Within r²SCAN+U, Ca₃NiTiO₆ in No. 167 is found to have a theoretical electronic band gap of 3.4 eV.
Y₉C in No. 11 was studied in DFT (r2SCAN), where its theoretical electronic band gap equals 0.0 eV.
Within HSE06+D3, MgHgTe₂ in No. 160 is found to have a theoretical electronic band gap of 1.1 eV.
gamma-Ni₂SiO₄ was studied in DD-r²SCANH, where its theoretical electronic band gap equals 4.9 eV.
Ca3Rh2Ge4 in C2/m was studied in DFT (r2SCAN), where its theoretical electronic band gap equals 0.0 eV.
Within TASK, Lu₂BiAsO₈ in No. 5 is found to have a theoretical electronic band gap of 2.4 eV.
Within SOGGA11, Sr4AgAu2Bi in R-3m is found to have a theoretical electronic band gap of 0.0 eV.
Within r²SCAN+U, Li₄Cr₃(CO₃)₆ in No. 2 is found to have a theoretical electronic band gap of 0.2 eV.
Within hybrid DFT (HSE06), Cs₃ScNp₂Se₆ in No. 12 is found to have a theoretical electronic band gap of 1.4 eV.
Within hybrid DFT (HSE06), C₆H₁₀CuLi₂O₁₁ in No. 2 is found to have a theoretical electronic band gap of 4.5 eV.
Within PBEsol+DMFT, YRu₂Hg₃ in No. 191 is found to have a theoretical electronic band gap of 0.0 eV.
Within r²SCAN+rVV10, In₂Sn₂S₅ in No. 12 is found to have a theoretical electronic band gap of 0.4 eV.